DFT results

- In0.1875Al0.8125P/GaAs0.4375P0.5625 on GaAs0.6875P0.3125(110): HSE06 + SOC conduction band offset ΔEc (positive if lower in In0.1875Al0.8125P) 0.381 eV, valence band offset ΔEv (positive if lower in GaAs0.4375P0.5625) -0.698 eV, calculated band gap of In0.1875Al0.8125P 2.218 eV, calculated band gap of GaAs0.4375P0.5625 1.902 eV